Calculated properties

- thallium indium disulfide in R-3m: HSE06 with spin-orbit coupling where it matters, averaged at 300 K, over all directions mean hole mass in HSE06 0.36 mₑ